First-principles data

When the (10-10) surface of AgIn (space group P6/mmm) (18.1 Å film) is calculated with OFR2, the work function is 4.00 eV. When a sheet of ordered Sn0.5Ge0.5Te (two layers, turned 180°, Sn over a deeper Te) is calculated with rSCAN (remark: doubtful), the work function is 4.88 eV. When the (210) surface plane of cubic TiW2Re (space group F-43m, #216) is calculated with DFT-r2SCAN, the work function is 4.21 eV. We ran DFT-HSE06 on the (110) surface of TiVRhGa (space group F-43m) (10.8 Å film) (remark: doubtful: this k-mesh is coarse for a metal) and found that its work function is 4.42 eV. We ran DFT-PBEsol on a neutral Se-on-S antisite (site 2 of 3) in a sheet of NbWS3Se (36-atom cell) (remark: doubtful) and found that its work function is 5.82 eV. When the (10-11) surface plane of rhombohedral FeGa (space group R-3m, #166) (top layer Fe2Ga, then 2 Fe) is calculated with DFT-r2SCAN, the work function is 4.37 eV. When the (103) surface plane of tetragonal NpRh2Ge2 (space group I4/mmm, #139) (top layer Rh, then Ge) is calculated with DFT-r2SCAN, the work function is 4.15 eV. We ran DFT-r2SCAN on the (0001) surface plane of hexagonal Mg2Ni3Zn (space group P63/mmc, #194) (no spin) and found that its work function is 3.61 eV.